DFT results

At the r2SCAN + spin-orbit coupling level, BiNbO4 (Pnna) shows a valence spin splitting of 0.00 meV, a valence spin splitting coefficient α of 0.00 eV Å, a conduction spin splitting of 0.00 meV and a conduction spin splitting coefficient α of 0.00 eV Å.
According to r2SCAN + spin-orbit coupling, C₉H₁₂N₂O₄ (P2₁) has a valence spin splitting of 0.00 meV and a conduction spin splitting of 0.00 meV.